First-principles data

## TeO2 (space group Ia-3)
r2SCAN meta-GGA results
net moment per formula unit: 0.00 μB

## Mo₆CoCu (space group Pm3̄)
AM05+SOC results
remark: another spin order may be lower
net moment per formula unit: 0.82 μB

## Lu₃Sc₂Ge₃ (space group P6₃/mcm)
r2SCAN meta-GGA results
net moment per formula unit: 0.00 μB

## MgFe₃B₂ (space group P6₄22)
DFT (PBE) results
net moment per formula unit: 4.99 μB

## Li₂Si (space group I4/mmm)
r2SCAN meta-GGA results
net moment per formula unit: 0.00 μB

## PbMnO₂ (space group R3̄m)
DFT (PBE) results
remark: another spin order may be lower
net moment per formula unit: 3.94 μB

## Cs₂CaCeI₆ (space group Fm3̄m)
r²SCAN+U results
net moment per formula unit: 2.0 μB

## BaSr₂WO₆ (space group I4̄)
r2SCAN meta-GGA results
net moment per formula unit: 0.00 μB